Computed values

Fm-3m HoTe(100) on I4/mcm Ta2Si(112) by r²SCAN+rVV10 -> work of separation 2.04 J/m^2, shortest interatomic distance across the interface 2.75 Å, ΔΦ (film relative to the substrate) -0.812 eV
V3Ba2F12 in P-1, no. 2 by r²SCAN+U -> ratio of bulk to shear moduli (K/G) 2.17, P-wave velocity VP 4.44 km/s, S-wave velocity VS 2.37 km/s, Debye sound velocity vD 2.65 km/s, Debye temperature θD 329 K, minimum lattice thermal conductivity 0.89 W/m-K